Task: estimate the DFT (PBE) result for Ca2Er2Mg3 [I4/mmm].
Answer: formation energy -0.06 eV/atom

Task: estimate the MACE-MPA-0 (machine-learned potential) result for GaAu5 [R32].
Answer: formation energy -0.05 eV/atom

Q: What does r2SCAN meta-GGA give for Be2Fe5P [Fmmm]?
A: The formation energy is -0.17 eV/atom.

Task: estimate the DFT (PBE) result for Fe2W [Fd-3m].
Answer: formation energy -0.01 eV/atom